First-principles data

monoclinic Rh2Sr5 [C2/c]
functional: r²SCAN
E_hull: 0.0 meV per atom
cohesive energy E_c: 3.03 eV per atom
electronic density of states at the Fermi level N(E_F): 0.52 per eV per atom
bare linear specific-heat coefficient γ_b: 8.54 mJ/(mol K²)
volumetric mass density: 4.46 g/cm^3

monoclinic Sc4Si3 [C2/c]
functional: PET-OMat, harmonic, at constant volume, on a structure that the potential relaxed and DFT didn't
harmonic vibrational heat capacity at T = 298 K using a machine-learning force field (MLFF): 158.2 J/(mol K)

O3-NaTiS2 [R-3m]
functional: r²SCAN
E_hull: 0.0 meV per atom
cohesive energy E_c: 4.52 eV per atom
electronic density of states at the Fermi level N(E_F): 0.26 per eV per atom
bare linear specific-heat coefficient γ_b: 2.48 mJ/(mol K²)
volumetric mass density: 3.05 g/cm^3

monoclinic Ge2MgMnO6 [C2/c]
functional: r2SCAN+U
vibrational entropy S_vib at T = 50 K: 8 J/(mol K)
vibrational entropy S_vib at T = 100 K: 37 J/(mol K)
vibrational entropy S_vib at T = 200 K: 109 J/(mol K)
vibrational entropy S_vib at T = 298 K: 174 J/(mol K)
vibrational entropy S_vib at T = 600 K: 320 J/(mol K)
vibrational entropy S_vib at T = 1000 K: 440 J/(mol K)

PdAuGa2 [C2/m]
functional: r²SCAN
E_hull: 69 meV per atom
cohesive energy E_c: 3.67 eV per atom
electronic density of states at the Fermi level N(E_F): 0.37 per eV per atom
bare linear specific-heat coefficient γ_b: 3.48 mJ/(mol K²)
volumetric mass density: 10.48 g/cm^3
spin-orbit-corrected formation energy per atom: -0.378 eV per atom

CuAu2Zn [P4/mmm]
functional: r²SCAN
E_hull: 8 meV per atom
cohesive energy E_c: 3.20 eV per atom
electronic density of states at the Fermi level N(E_F): 0.26 per eV per atom
bare linear specific-heat coefficient γ_b: 2.48 mJ/(mol K²)
volumetric mass density: 14.44 g/cm^3
spin-orbit-corrected formation energy per atom: -0.152 eV per atom

Ti0.62Hf0.24Lu0.14O1.93 glass
functional: r2SCAN+rVV10
remark: a learned potential made the glass
vibrational entropy (300 K): 2.21 k_B per atom
zero point energy E_ZP: 71.5 meV per atom

rhombohedral Fe4Ga3Zn [R-3m], -2.4% strain applied along the [1-100] axis
functional: PBEsol+DMFT
Sommerfeld coefficient γ: 76.832 mJ/(mol K²)

monoclinic AgMoP2S6 [P2/c]
functional: PBEsol+DMFT
Sommerfeld coefficient γ: 6.13 mJ/(mol K²)

monoclinic Fe7HfZr [Cm], (1+1) SL
functional: PBEsol+DMFT
Sommerfeld coefficient γ: 133.02 mJ/(mol K²)

TiAl [Pmma]
functional: r²SCAN
E_hull: 27 meV per atom
cohesive energy E_c: 4.55 eV per atom
electronic density of states at the Fermi level N(E_F): 0.54 per eV per atom
bare linear specific-heat coefficient γ_b: 2.56 mJ/(mol K²)
volumetric mass density: 3.84 g/cm^3
experiment: TiAl (L1_0, P4/mmm): cohesive energy = 4.51 eV per atom; TiAl (P4/mmm): density = 3.91 g/cm³

orthorhombic Mg2Pd3Zn [Cmmm]
functional: r²SCAN
E_hull: 6 meV per atom
cohesive energy E_c: 3.55 eV per atom
electronic density of states at the Fermi level N(E_F): 0.24 per eV per atom
bare linear specific-heat coefficient γ_b: 3.42 mJ/(mol K²)
volumetric mass density: 7.97 g/cm^3

orthorhombic CuNiO4Pd [Imma]
functional: r2SCAN+U
E_hull: 18 meV per atom
electronic density of states at the Fermi level N(E_F): 0.35 per eV per atom
bare linear specific-heat coefficient γ_b: 5.81 mJ/(mol K²)
volumetric mass density: 6.56 g/cm^3

orthorhombic O5Pd2SiZn [P2221]
functional: PET-MAD, harmonic, at constant volume, on a structure that the potential relaxed and DFT didn't
harmonic vibrational heat capacity at T = 298 K using a machine-learning force field (MLFF): 160.2 J/(mol K)

hexagonal NSnZr2 [P63/mmc]
functional: r²SCAN
E_hull: 54 meV per atom
cohesive energy E_c: 6.08 eV per atom
electronic density of states at the Fermi level N(E_F): 0.42 per eV per atom
bare linear specific-heat coefficient γ_b: 3.96 mJ/(mol K²)
volumetric mass density: 7.56 g/cm^3
spin-orbit-corrected formation energy per atom: -1.221 eV per atom

ErMg [Pm-3m]
functional: r²SCAN
E_hull: 0.0 meV per atom
electronic density of states at the Fermi level N(E_F): 1.15 per eV per atom
bare linear specific-heat coefficient γ_b: 5.44 mJ/(mol K²)
volumetric mass density: 5.98 g/cm^3